## C10H10Cl2HgN6O2 (space group P-1), at 1 GPa
LDA results
calculated smallest valence-to-conduction band gap at the same k-point: 2.096 eV

## rock-salt praseodymium monophosphide, mobile holes (h⁺)
r²SCAN + SOC results
remark: The undoped crystal's own electrons and holes change the coefficient by 10 μV/K or more up to 10²⁰ per cm³ at 300 K, up to 10²¹ at 600 K and up to 10²¹ at 900 K, and the second set's often at heavier doping and lower temperature too. Those values, of which some even have their sign reversed, hang on the overlap, and on giving electrons and holes the same relaxation time. r2SCAN can close a real gap. In the DFT code and without spin-orbit coupling, HSE06 gives these bands no gap
highest power factor normalised by the relaxation time at 300 K: 5.1 ×10¹⁰ W/(m K² s)
highest power factor normalised by the relaxation time at 600 K: 20 ×10¹⁰ W/(m K² s)
highest power factor normalised by the relaxation time at 900 K: 41 ×10¹⁰ W/(m K² s)

## Ag$_{2}$Br$_{8}$Ce (space group C2/m)
r²SCAN+rVV10 shifted to the HSE06 gap results
index of refraction along b at a wavelength of 589 nm: 2.12
589 nm refractive index along an indicatrix axis inclined at 20° to a: 2.30
n at 589 nm along the indicatrix axis 41° from the crystallographic c axis: 2.75

## a-SiC:H (38 at.% Si, 54 at.% C and 8 at.% H, mass density 2.134 g cm⁻³)
r²SCAN+rVV10 results
remark: a learned potential made the glass
modulus of elasticity in tension: 165.744 GPa
average distance between bonded atoms: 1.866 Å
formation energy per atom (E$_{form}$): 0.357 eV per atom
mean normal stress (positive in compression): -5.453 GPa

## stannic sulfide (SnS$_{2}$) (space group Fd-3m), interstitial S
r²SCAN with HSE06 band edges results
remark: further charges may be stable
charge-state transition level (4+/3+) referenced to the VBM: 0.34 eV
charge-state transition level (4+/3+) under the CBM: 1.73 eV
charge-state transition level (3+/2+) referenced to the VBM: 0.43 eV
charge-state transition level (3+/2+) under the CBM: 1.64 eV
charge-state transition level (2+/+) referenced to the VBM: 0.90 eV
charge-state transition level (2+/+) under the CBM: 1.18 eV

## Cr$_{2}$GaV (space group Ama2)
r²SCAN + SOC results
magnetocrystalline anisotropy constant: 0.31 MJ/m³
magnetic anisotropy energy (MAE): 0.036 meV per magnetic atom
total spin magnetisation (μ₀M_spin): 0.10 T

## AlCaPt$_{3}$Zn (space group P2/m)
r²SCAN+rVV10 results
DOS within ~0.2 eV of E$_{F}$: 0.335 states/eV per atom

## AlGaMgO$_{4}$ (space group P4$_{1}$22)
HSE06 results
high-frequency dielectric constant ε$_{∞}$: 3.16
refractive index (RI): 1.78
birefringence magnitude: 0.001
sub-gap reflectivity R: 0.078
electronic polarizability: 6.74 Å³ per formula unit

## CrTi$_{7}$ (space group I4/mmm)
r²SCAN results
crystal density: 4.928 g/cm^3
⟨d$_{NN}$⟩: 2.718 Å
unit-cell parameter a: 4.467 Å
length of lattice vector c: 13.07 Å
first-shell ⟨d⟩ at the Ti site: 2.908 Å

## NSiTi$_{3}$ (space group Cmcm)
r²SCAN results
enthalpy of formation: -1.29 eV per atom

## Al$_{2}$IrPtSn$_{2}$Y$_{3}$ (space group Amm2)
r²SCAN results
n(Al 3p) per atom summed over filled states: 2.2
mean energy of the filled aluminum 3p states measured from the Fermi level: -3.33 eV
n(Sn 5s) per atom summed over filled states: 1.3
mean energy of the filled tin 5s states measured from the Fermi level: -7.75 eV
n(Sn 5p) per atom summed over filled states: 3.0
mean energy of the filled tin 5p states measured from the Fermi level: -2.45 eV

## Hf$_{3}$SSe$_{2}$Te$_{3}$ (space group P3m1)
r²SCAN+rVV10 results
unit-cell parameter a: 3.831 Å
length of lattice vector c: 19.42 Å
crystal density: 7.456 g/cm^3
⟨d$_{NN}$⟩: 2.734 Å

## BaCo$_{3}$NiO$_{8}$ (space group R-3m)
r²SCAN+U and HSE06 results
static dielectric constant ε$_{0}$: 14.5

## cadmium metavanadate (CdV$_{2}$O$_{6}$) (space group C2/m), n-type conduction
r²SCAN + SOC results
highest power factor normalised by the relaxation time at 300 K: 13 ×10¹⁰ W/(m K² s)
highest power factor normalised by the relaxation time at 600 K: 24 ×10¹⁰ W/(m K² s)
highest power factor normalised by the relaxation time at 900 K: 28 ×10¹⁰ W/(m K² s)

## Zn4AtI7 (space group Cm)
r²SCAN results
remark: doubtful: it includes the strain energy of another functional's geometry
enthalpy of formation: -0.72 eV per atom

## Y2V2O7 (space group P-1)
HSE06 results
calculated direct band gap: 1.69 eV

## CaIrLa$_{2}$ (space group R-3m)
GGA-PBEsol results
Θ$_{D}$ (elastic): 137.5 K

## CeCsO$_{8}$Se$_{2}$ (space group P-3)
r²SCAN results
calculated direct band gap: 1.16 eV

## AgAu$_{8}$Pd$_{2}$ (space group C2/m)
r²SCAN results
shear modulus: 30.0 GPa
modulus of elasticity in tension: 84.6 GPa
Poisson ratio: 0.41
crystal density: 16.9 g/cm^3
K: 154 GPa
universal anisotropy index A^U: 0.89

## CuRu$_{5}$ (space group P-62m)
HSE06 results
lowest Γ-point phonon frequency excluding acoustic modes (imaginary reported as negative): 151.5 1/cm

## Ca$_{3}$EuMn$_{2}$O$_{8}$ (space group P4mm)
r²SCAN+U results
enthalpy of formation: -2.82 eV per atom

## Suzuki phase Br$_{8}$Li$_{6}$Mg
r²SCAN results
remark: without LO-TO splitting
highest phonon wavenumber at q = 0 (without LO–TO splitting): 356 1/cm

## calcium carbodiimide (CaCN$_{2}$) (space group R-3m), mobile holes (h⁺)
HSE06 + SOC results
Seebeck coefficient α for a doping density of 1e+18/cm³ at 900 K: 726 μV K⁻¹
Seebeck coefficient α for a doping density of 1e+19/cm³ at 900 K: 528 μV K⁻¹
Seebeck coefficient α for a doping density of 1e+20/cm³ at 900 K: 332 μV K⁻¹
Seebeck coefficient α for a doping density of 1e+21/cm³ at 900 K: 155 μV K⁻¹

## Ge$_{7}$SnTe$_{8}$ (space group R3m), neutral vacant Sn site, Sn-rich growth conditions
r²SCAN+rVV10 results
formation energy of the unrelaxed defect: 0.53 eV
change in net magnetic moment: 0.0 μB